| Compound | Space group | Functional | Result |
|---|---|---|---|
| Cu₄Au₂Al | #65 | r²SCAN | imaginary part of the dielectric constant due to interband transitions at 0.5 eV 84; imaginary part of the dielectric constant due to interband transitions at 0.75 eV 48; imaginary part of the dielectric constant due to interband transitions at 1 eV 42; imaginary part of the dielectric constant due to interband transitions at 1.25 eV 38; imaginary part of the dielectric constant due to interband transitions at 1.5 eV 22; imaginary part of the dielectric constant due to interband transitions at 2 eV 11 |
| Ba₂CeTiO₆ | #12 | r²SCAN | Vzz(Ba) -0.68 ×10²¹ V/m²; electric field gradient asymmetry η at the barium nucleus 0.63; magnitude of CQ(Ba) 3.87 MHz; position of the highest-frequency peak in the barium NQR spectrum 2.06 MHz; Vzz(Ce) 0.50 ×10²¹ V/m²; electric field gradient asymmetry η at the cerium nucleus 0.92 |